r²SCAN+rVV10 gives CaMgTe2 (space group R-3m) a volume of the conventional unit cell (hexagonal axes, 12 atoms) of 346.8 Å³. r2SCAN predicts that HfNiP (space group Pnma) has a cell volume V (Z = 4) of 164.0 Å³.